Simulation summary

- triclinic Nb2Ca2O7 (P-1, no. 2): r2SCAN B/G 2.52, longitudinal elastic wave velocity (vl) 5.82 km s⁻¹, S-wave velocity VS 2.96 km s⁻¹, Debye-averaged speed of sound 3.32 km s⁻¹, Debye temperature 403 K, minimal lattice thermal conductivity (k_min) 1.1 W/mK
- tetragonal MnSrC (P4/nmm, no. 129): r²SCAN+rVV10 (remark: metallic, and in good metals electrons carry most of the heat) B/G 1.96, longitudinal elastic wave velocity (vl) 4.97 km s⁻¹, S-wave velocity VS 2.74 km s⁻¹, Debye-averaged speed of sound 3.05 km s⁻¹, Debye temperature 345 K, minimal lattice thermal conductivity (k_min) 0.84 W/mK
- orthorhombic IrNiW (Imm2, no. 44): r2SCAN (remark: metallic, and in good metals electrons carry most of the heat) B/G 2.34, longitudinal elastic wave velocity (vl) 5.32 km s⁻¹, S-wave velocity VS 2.78 km s⁻¹, Debye-averaged speed of sound 3.10 km s⁻¹, Debye temperature 388 K, minimal lattice thermal conductivity (k_min) 1.1 W/mK